First-principles data

formula, method, remark, result
B₂O₃-SiO₂-ZnO-P₂O₅ glass (molar ratio 35:40.6:19.6:4.9), r²SCAN+rVV10, a learned potential made the glass, site-averaged B Born charge 2.25 e; site-averaged O Born charge -1.58 e; site-averaged P Born charge 3.46 e; site-averaged Si Born charge 3.27 e; site-averaged Zn Born charge 1.96 e
Al₂O₃-ZrO₂ glass (molar ratio 90.5:9.5), r²SCAN+rVV10, a learned potential made the glass, site-averaged Al Born charge 2.79 e; site-averaged O Born charge -1.89 e; site-averaged Zr Born charge 4.55 e
SiO₂-La₂O₃-Nb₂O₅-Al₂O₃ glass (molar ratio 60.1:16.8:13.3:9.8), r²SCAN+rVV10, a learned potential made the glass, site-averaged Al Born charge 2.85 e; site-averaged La Born charge 4.13 e; site-averaged Nb Born charge 5.14 e; site-averaged O Born charge -2.01 e; site-averaged Si Born charge 3.35 e
HfO₂-ZrO₂-MgO-Al₂O₃ glass (molar ratio 34.8:27:25.8:12.4), r²SCAN+rVV10, a learned potential made the glass, site-averaged Al Born charge 2.86 e; site-averaged Hf Born charge 4.81 e; site-averaged Mg Born charge 2.15 e; site-averaged O Born charge -2.28 e; site-averaged Zr Born charge 4.89 e
amorphous Zr51Bi30Ti19 oxide, r²SCAN+rVV10, a learned potential made the glass, site-averaged Bi Born charge 4.26 e; site-averaged O Born charge -2.65 e; site-averaged Ti Born charge 4.89 e; site-averaged Zr Born charge 5.31 e
ZnO-SnO₂-SiO₂ glass (molar ratio 53:30:17), r²SCAN+rVV10, a learned potential made the glass, site-averaged O Born charge -1.96 e; site-averaged Si Born charge 3.29 e; site-averaged Sn Born charge 3.94 e; site-averaged Zn Born charge 2.16 e
Si₀.₉₅Al₀.₀₅O₁.₃₄N₀.₄₂ glass, r²SCAN+rVV10, a learned potential made the glass, site-averaged Al Born charge 2.69 e; site-averaged N Born charge -2.01 e; site-averaged O Born charge -1.73 e; site-averaged Si Born charge 3.20 e
Se₄₃Ge₃₈As₁₉ glass, r²SCAN+rVV10, a learned potential made the glass, site-averaged As Born charge -0.10 e; site-averaged Ge Born charge 2.00 e; site-averaged Se Born charge -1.70 e
Te₅₅Se₃₂Ge₁₃ glass, r²SCAN+rVV10, a learned potential made the glass, site-averaged Ge Born charge 2.48 e; site-averaged Se Born charge -1.38 e; site-averaged Te Born charge 0.23 e
S₅₁Ge₄₉ glass, r²SCAN+rVV10, a learned potential made the glass, site-averaged Ge Born charge 2.22 e; site-averaged S Born charge -2.14 e
ZnO-SnO₂-Ga₂O₃ glass (molar ratio 65.6:31.8:2.6), r²SCAN+rVV10, a learned potential made the glass, site-averaged Ga Born charge 3.02 e; site-averaged O Born charge -2.07 e; site-averaged Sn Born charge 3.93 e; site-averaged Zn Born charge 2.17 e
"ZnO-In₂O₃-SnO₂ glass (22.7 mol% In₂O₃ and 9.8 mol% SnO₂, balance ZnO)", r²SCAN+rVV10, a learned potential made the glass, site-averaged In Born charge 3.19 e; site-averaged O Born charge -2.10 e; site-averaged Sn Born charge 3.86 e; site-averaged Zn Born charge 2.12 e
amorphous In40Ga26Sn23Zn11 oxide, r²SCAN+rVV10, a learned potential made the glass, site-averaged Ga Born charge 3.02 e; site-averaged In Born charge 3.27 e; site-averaged O Born charge -2.09 e; site-averaged Sn Born charge 4.02 e; site-averaged Zn Born charge 2.17 e
HfO₂-Y₂O₃-Al₂O₃-ZrO₂ glass (molar ratio 62.3:16.9:13:7.8), r²SCAN+rVV10, a learned potential made the glass, site-averaged Al Born charge 2.93 e; site-averaged Hf Born charge 4.80 e; site-averaged O Born charge -2.36 e; site-averaged Y Born charge 3.84 e; site-averaged Zr Born charge 4.96 e
In₂O₃-SnO₂-GeO₂ glass (molar ratio 24.2:48.4:27.3), r²SCAN+rVV10, a learned potential made the glass, site-averaged Ge Born charge 3.59 e; site-averaged In Born charge 3.36 e; site-averaged O Born charge -2.04 e; site-averaged Sn Born charge 4.07 e
amorphous Al67Hf17La16 oxide, r²SCAN+rVV10, a learned potential made the glass, site-averaged Al Born charge 2.78 e; site-averaged Hf Born charge 4.63 e; site-averaged La Born charge 4.04 e; site-averaged O Born charge -2.07 e
amorphous Ge79Bi21 oxide, r²SCAN+rVV10, a learned potential made the glass, site-averaged Bi Born charge 3.66 e; site-averaged Ge Born charge 3.44 e; site-averaged O Born charge -1.84 e
amorphous In92Si8 oxide, r²SCAN+rVV10, a learned potential made the glass, site-averaged In Born charge 3.25 e; site-averaged O Born charge -2.11 e; site-averaged Si Born charge 3.23 e
Te₅₃Ge₂₅Ga₂₂ glass, r²SCAN+rVV10, a learned potential made the glass, site-averaged Ga Born charge 2.36 e; site-averaged Ge Born charge 1.71 e; site-averaged Te Born charge -1.79 e
amorphous Si65Mg35 oxide, r²SCAN+rVV10, a learned potential made the glass, site-averaged Mg Born charge 2.02 e; site-averaged O Born charge -1.66 e; site-averaged Si Born charge 3.12 e
TiO₂-HfO₂ glass (molar ratio 61:39), r²SCAN+rVV10, a learned potential made the glass, site-averaged Hf Born charge 5.35 e; site-averaged O Born charge -2.58 e; site-averaged Ti Born charge 5.02 e
amorphous B61Si28Zr11 oxide, r²SCAN+rVV10, a learned potential made the glass, site-averaged B Born charge 2.29 e; site-averaged O Born charge -1.66 e; site-averaged Si Born charge 3.38 e; site-averaged Zr Born charge 4.37 e
B₂O₃-SiO₂ glass (molar ratio 50.4:49.6), r²SCAN+rVV10, a learned potential made the glass, site-averaged B Born charge 2.19 e; site-averaged O Born charge -1.53 e; site-averaged Si Born charge 3.22 e